DFT results

crystal  space group  system  theory  result
La2RuRh3  P6_3/mmc  99Ru Mössbauer spectrum  r2SCAN  δ(Ru) relative to metallic Ru 0.00 mm/s; nuclear quadrupole coupling constant of ruthenium -0.24 mm/s; electric field gradient V_zz at Ru -3.06 ×10²¹ V/m²; ruthenium electric field gradient (EFG) asymmetry parameter 0.00
MnRu  Pm-3m  99Ru Mössbauer spectrum  r2SCAN  δ(Ru) relative to metallic Ru -0.10 mm/s; nuclear quadrupole coupling constant of ruthenium 0.00 mm/s
MgRuB4  Pbam  99Ru Mössbauer spectrum  r2SCAN  δ(Ru) relative to metallic Ru -0.18 mm/s; nuclear quadrupole coupling constant of ruthenium -0.09 mm/s; electric field gradient V_zz at Ru -1.20 ×10²¹ V/m²; ruthenium electric field gradient (EFG) asymmetry parameter 0.54
Y6RuS4  Cmcm  99Ru Mössbauer spectrum  r2SCAN  δ(Ru) relative to metallic Ru 0.05 mm/s; nuclear quadrupole coupling constant of ruthenium -0.98 mm/s; electric field gradient V_zz at Ru -12.6 ×10²¹ V/m²; ruthenium electric field gradient (EFG) asymmetry parameter 0.10